First-principles data

At the DFT-r2SCAN level, tetragonal NiPd₂Cu in P4/mmm shows an occupation n_3d per Ni atom of 8.7, an EF-referenced center of mass of the occupied Ni 3d partial DOS of -1.72 eV, an occupation n_4d per Pd atom of 9.4, an EF-referenced center of mass of the occupied Pd 4d partial DOS of -2.96 eV, an occupation n_3d per Cu atom of 9.8 and an EF-referenced center of mass of the occupied Cu 3d partial DOS of -2.29 eV.
According to DFT-r2SCAN, hexagonal ordered SrNiAs₀.₅P₀.₅ in P6̄m2 has an average Bader charge of Sr of 1.39 e, an average Bader charge of Ni of -0.28 e, an average Bader charge of As of -1.03 e and an average Bader charge of P of -1.20 e.
According to DFT-HSE06, Ba3ThS7 in Imm2 has a calculated band gap Eg of 2.9 eV.
According to DFT-r2SCAN, BaMgGaSn2 in I-4m2 has a colour parameter L* of 80, an a* coordinate in CIELAB color space of -1, a b* value of 2 and a C*ab of 2.
At the r2SCAN+rVV10 level, CdZnTe₂ (100) (P4̄m2) [zincblende (110)] grown on MgF₂ (110) (P4₂/mnm) shows a work per unit area to separate the interface into two free surfaces of 0.580 J/m², a d_min (film–substrate) of 2.39 Å and an interface dipole of -0.418 eV.
At the DFT-HSE06 level, orthorhombic KLaTc₂O₆ in Cmmm shows a calculated minimum vertical gap between the valence and conduction bands of 2.90 eV, a volumetric mass density of 6.34 g/cc and an energy above the lowest-energy combination of other phases of -54 meV atom⁻¹.
At the DFT-HSE06 level, O vacancy in KNa2O(OH) in I4mm (site 2a at 0 0 0.36) (remark: further charges may be stable) shows an E(+2/+1) - E_VBM of 1.68 eV, an E_CBM - E(+2/+1) of 2.16 eV, an E(+1/0) - E_VBM of 2.36 eV and an E_CBM - E(+1/0) of 1.49 eV.
At the r2SCAN+rVV10 level, C8H40N4O16P4 in P21/c shows a phosphorus electric field gradient (Vzz) of -2.20 ×10²¹ V/m², an electric field gradient asymmetry η at the phosphorus nucleus of 0.81, a nitrogen electric field gradient (Vzz) of 2.83 ×10²¹ V/m², an electric field gradient asymmetry η at the nitrogen nucleus of 0.94, a size of the N NMR quadrupolar coupling CQ of 1.40 MHz and a maximum nitrogen nuclear quadrupole resonance (NQR) frequency of 1.38 MHz.
At the r2SCAN+U level, RaFeOsO6 in P312 shows a mn* parallel to the (001) plane of 1.3 m₀ and a me*[001] of 17 m₀.
At the r2SCAN with spin–orbit coupling level, holes in tetragonal Ca₄P₂Te in I4̄2d shows a Seebeck coefficient (1e+18 cm⁻³ doping, 300 K) of 446 μV/K, a Seebeck coefficient (1e+19 cm⁻³ doping, 300 K) of 255 μV/K, a Seebeck coefficient (1e+20 cm⁻³ doping, 300 K) of 100 μV/K and a Seebeck coefficient (1e+21 cm⁻³ doping, 300 K) of 38 μV/K.
At the DFT-r2SCAN level, Kᵢ migration in GaP (gallium phosphide) (+1 charge state) shows a barrier to long-range migration in 3D of 1.22 eV.
According to r2SCAN+rVV10 with HSE06 band edges, a Bi₂Te₂S/GaS heterobilayer has an electron barrier from the bottom layer into the top layer of -1.38 eV.
At the r2SCAN+rVV10 level, tetragonal Co₂PtS₃ in P4̄m2 shows a maximum magnetic moment on an individual atom of 2.09 Bohr magnetons and a saturation magnetic polarisation Js of 0.00 T.
At the DFT-r2SCAN level, Na4SrSi3O9 in R32 shows an energy offset between the first and second valence bands of 0.01 eV.
According to DFT-HSE06, KNaBa2(BO3)2 in C2/m has a calculated minimum vertical gap between the valence and conduction bands of 5.26 eV and a calculated band gap including spin-orbit coupling of 5.13 eV.
According to DFT-HSE06, half-Heusler TiPdSn has a calculated minimum vertical gap between the valence and conduction bands of 1.67 eV.
According to DFT-r2SCAN, B2 ErZn has a pressure derivative of the highest mode frequency of 3.7 cm-1/GPa, a Grüneisen parameter of the highest-frequency mode of 1.90, a minimum mode Grüneisen parameter for frequencies at or above 50 cm-1 of 1.9 and a modulus of volume elasticity of 70 GPa.
At the DFT-r2SCAN level, Mn2IrSi in I-4m2 shows an unscreened free-carrier plasma energy ħω_p of 2.24 eV, an energy of the lowest plasmon mode of 18.93 eV, a fraction of incident sunlight absorbed by an opaque specimen of 46 %, a T_vis of a 10 nm film of 18 % and an avg. Im ε_inter for λ from 800 to 2500 nm of 33.
According to r2SCAN+rVV10, hexagonal BaCdOSe in P6₃mc has an elastic shear modulus of 21.7 GPa, a Young's modulus (Y) of 57.3 GPa, a Poisson's ratio σ of 0.32, a volumetric mass density of 5.73 g/cc, an incompressibility K of 52.2 GPa and a universal anisotropic index of 0.20.
According to DFT-r2SCAN, tetragonal MgGeN₂ (magnesium germanium nitride) in I4̄2d has a Fröhlich coupling constant α for electrons of 0.592, an electron polaron stabilization energy of 56 meV, an electron polaron effective mass of 0.28 m₀, a Fröhlich polaron coupling constant for holes of 1.31, a hole polaron binding energy of 126 meV and a mean polar LO phonon energy of 94 meV.
At the DFT-r2SCAN level, tetragonal TiNbMoRh in P4mm shows an average Bader charge of Ti of 1.29 e, an average Bader charge of Nb of 0.85 e, an average Bader charge of Mo of -0.80 e and an average Bader charge of Rh of -1.34 e.
At the DFT-r2SCAN level, NASICON-type Na₄Zr₂Ge₃O₁₂ shows an in-plane (ab) hole effective mass of 2.1 m₀ and an effective mass of holes in the c direction of 7.2 m₀.
According to DFT-r2SCAN, tetragonal Hf₃Mn₂Ga in P4/mmm has a DOS(EF) (with SOC) of 0.48 per eV per atom.
According to DFT-PBEsol, rhombohedral Cd₂InSbO₆ in R3 has a calculated band gap Eg of 0.7 eV.
According to r2SCAN+D3(BJ), trigonal TaPt₂S₃Se₃ in P3m1 (uniaxial [11̄00] strain of -0.8%) has a cell volume per atom of 21 Å³/atom.
According to DFT-r2SCAN, cubic Ti₆IrIn in Pm3̄ has an average Bader volume of Ti of 13.0 Å³, an average Bader volume of Ir of 29.4 Å³ and an average Bader volume of In of 26.2 Å³.
At the DFT-r2SCAN level, tetragonal La₂CuAu₃Zn₄ in P4̄m2 shows a DOS(EF) (with SOC) of 0.70 per eV per atom.
According to r2SCAN+rVV10, tetragonal Cs₂OsBrCl₅ in I4mm has an energy above hull (E_hull) of 2 meV atom⁻¹, an atomization energy per atom of 3.51 eV per atom, a volumetric mass density of 4.45 g/cc and a DFT+SOC formation energy of -1.494 eV per atom.
According to DFT-PBEsol, orthorhombic Mn₂Fe₄CoNi₅ in Pmm2 (remark: without LO-TO splitting) has a highest Γ-point phonon frequency of 302 cm^-1.
According to DFT-r2SCAN, tetragonal Ca₂MgSi₂ in P4/mbm has a silicon electric field gradient (Vzz) of -2.21 ×10²¹ V/m² and an electric field gradient asymmetry η at the silicon nucleus of 0.24.
At the DFT-r2SCAN level, hexagonal Li₂B₁₀H₁₀ (lithium closo-decaborate) in P6₄22 shows a refractive index n⊥ for polarisation normal to c of 1.666 and a n (E ∥ c) of 1.693.
At the r2SCAN+U+rVV10 level, triclinic TlBaFe₂Br₈ in P1 shows an occupied Fe 3d band center relative to the valence band maximum of -4.98 eV, an occupation n_4p per Br atom of 5.5 and an occupied Br 4p band center relative to the valence band maximum of -2.29 eV.